orthorhombic Cs₂AgZn(SCN)₅ in Pmn2₁ by r²SCAN => theoretical minimum direct energy gap 3.35 eV